- BaSc$_2$Bi$_2$O (barium scandium bismuth oxide) (P4/mmm, tetragonal): HSE06 calculated electronic band gap 0.00 eV
- K2TlInCl8 (I-4), at 2 GPa: LDA calculated electronic band gap 2.34 eV
- MoWSi$_4$ (molybdenum tungsten silicide) (Cmmm, orthorhombic): r2SCAN calculated electronic band gap 0.00 eV
- Sc2Fe2CSn2 (C2/m), no spin: PBEsol calculated electronic band gap 0.00 eV
- AlNbO4 (I41md): HSE06 calculated electronic band gap 3.67 eV
- Mn$_3$Se$_2$S$_2$ (P-1, triclinic): r2SCAN calculated electronic band gap 0.00 eV
- Lu-Ir-Co compound Lu$_3$IrCo$_2$ (P-3m1, trigonal), on the lattice of Sc3IrCo2: PBEsol+DMFT calculated electronic band gap 0.00 eV
- BiInS$_2$ (bismuth indium sulfide) (C2/c, monoclinic): HSE06 calculated electronic band gap 0.00 eV
- Ni$_5$SnAs$_2$ (nickel tin arsenide) (Immm, orthorhombic): HSE06 calculated electronic band gap 0.00 eV
- cubic cadmium(II) telluride: r2SCAN+rVV10 calculated electronic band gap 1.16 eV; vs experiment: band gap = 1.5 eV (sphalerite, at Γ)
- MoCu3 (Fm-3m): LDA calculated electronic band gap 0.00 eV
- platinum(IV) selenide (PtSe$_2$) (Pbca, orthorhombic): HSE06 calculated electronic band gap 1.55 eV; vs experiment: PtSe2 (1T, P-3m1): band gap = 0.62 eV (film, bilayer, scanning tunneling spectroscopy)
- Y$_4$BiS$_3$ (yttrium bismuth sulfide) (I4/mmm, tetragonal): HSE06 calculated electronic band gap 0.00 eV
- cobaltous chromate (CoCrO$_4$) (Cmcm, orthorhombic): GW (G0W0@r2SCAN) calculated electronic band gap 1.86 eV
- Pd$_2$Se$_3$ (palladium selenide) (R-3m, rhombohedral), at 3 GPa: HSEsol calculated electronic band gap 0.00 eV
- Nb-Co-Al compound Nb$_2$CoAl$_3$, (10-10)-cut slab, about 13 Å thick (on the ordered crystal's own axes), with Si for the outermost Al: PBEsol calculated electronic band gap 0.00 eV
- Ra$_4$AcThMo$_2$O$_{12}$ (P2/m, monoclinic): HSE06 calculated electronic band gap 1.39 eV
- Sr$_3$Al$_2$As$_3$P (C2, monoclinic): HSE06 calculated electronic band gap 1.88 eV
- MnCo3 (P4/mmm): r2SCAN calculated electronic band gap 0.00 eV
- Cs3Rb2CuSbP (R3m): evGW@r2SCAN calculated electronic band gap 2.14 eV
- GeAs$_4$S$_7$ (P-3m1, trigonal), on the lattice of GeSb4S7: rev-vdW-DF2 calculated electronic band gap 0.15 eV
- Ba7Ca2Mn5O20 (R-3m): HSE06 calculated electronic band gap 2.60 eV
- Li$_2$BaMnV$_2$O$_8$ (P-3, trigonal): HSE06 calculated electronic band gap 3.73 eV
- AlBP2 (Pmn21): HISS calculated electronic band gap 1.51 eV